cubic potassium dodecahydro-closo-dodecaborate (No. 202), at T = 600 K by DFT (r2SCAN) => median group velocity of heat-carrying phonons 2.3 km s⁻¹
rhombohedral FrIF6 (No. 148) by DFT (r2SCAN) => VB1–VB2 splitting 2.35 eV